When Zn2Si (Fm-3m) is calculated with WC, the unit cell volume (12 atoms) is 197.5 Å³ and the volume per atom is 16.46 Å³.
We ran r2SCAN on C₅N₄ (R3c, rhombohedral) and found that its cell volume V (hexagonal axes, Z = 6) is 853.2 Å³.
When Se₄Y₃ (Pm3̄m, cubic) is calculated with r2SCAN+rVV10, the unit cell volume (Z = 1) is 184.5 Å³.
When Na₃Np₂ScSe₆ (C2/m, monoclinic) is calculated with r2SCAN+rVV10, the volume of the conventional unit cell (24 atoms) is 607.2 Å³ and the volume per atom is 25.30 Å³.
When BaCrMoTe4 (P-1) is calculated with r2SCAN, the unit cell volume is 1699 Å³ and the number of atoms in the cell is 56.
We ran r2SCAN on RbCsCd2As2 (P-3m1) and found that its volume of the unit cell is 202.7 Å³ and its number of formula units Z is 1.
When CGe₄ (R3m, rhombohedral) is calculated with r2SCAN, the unit cell volume (hexagonal axes) is 552.2 Å³, the number of formula units Z is 6 and the volume per atom is 18.41 Å³.
When BiInTe (R3̄m, rhombohedral) is calculated with r2SCAN+rVV10, the cell volume V (hexagonal axes) is 661.7 Å³ and the number of formula units Z is 6.
We ran PBEsol on bcc elemental iron (Im3̄m, cubic) and found that its unit-cell volume is 21.95 Å³, its number of atoms in the cell is 2 and its volume per atom is 10.97 Å³.
When As₄CdGa₂Si (I4̄2m, tetragonal) is calculated with r2SCAN-L, the volume of the unit cell (Z = 2) is 378.0 Å³.
When CuFe(CO3)2 (P-1) is calculated with r2SCAN, the cell volume V is 94.70 Å³ and the number of formula units Z is 1.
When Ga₂MnNi (C2/m, monoclinic) is calculated with r2SCAN, the cell volume V is 207.5 Å³ and the number of atoms in the cell is 16.